monoclinic C14H8MnN8 in C2/c, monoclinic by r2SCAN+rVV10 → Curie Weiss temperature -9.4 K
rhombohedral Bi2Te2S in R3m, rhombohedral by r2SCAN+rVV10 → elastic constant (C11) 76.5 GPa, elastic constant (C12) 25.5 GPa, elastic constant (C13) 21.3 GPa, elastic constant (C33) 36.6 GPa, elastic constant (C44) 19.5 GPa, elastic constant (C14) -9.8 GPa
orthorhombic Pd2Se3 in Pmmn, orthorhombic by r2SCAN → electronic permittivity by r2SCAN 11.19
BaZnSn in P63/mmc, (0001) surface, ending in half a plane of Ba over ZnSn by r2SCAN → work function 1.2 eV
Hf0.733Zr0.267N in Fm-3m, cubic, substitutionally disordered alloy by r2SCAN → formation energy -1.9 eV/atom
hexagonal Ta6CrGa2 in P-62m, hexagonal by r2SCAN → interband ε2 (3 eV) 16, interband ε2 (5 eV) 13
tetragonal CaWS4 in I41/a, tetragonal by HSE06 → volume 25 Å³/atom
metacinnabar (mercury(II) sulfide) by LDA → formation energy -0.3 eV/atom; vs experimental value: formation enthalpy -53.6 kJ/mol (black, cubic)